DFT results

| Crystal | Symmetry | Method | Result |
|---|---|---|---|
| inverse Heusler Fe2RuGe | - | DFT (r2SCAN) | average Bader charge of Fe 0.32 e; average Bader charge of Ru -0.64 e; average Bader charge of Ge 0.00 e |
| SrCuAlGe2 | I-4m2 | DFT (r2SCAN) | average Bader charge of Sr 1.36 e; average Bader charge of Cu -0.17 e; average Bader charge of Al 1.66 e; average Bader charge of Ge -1.43 e |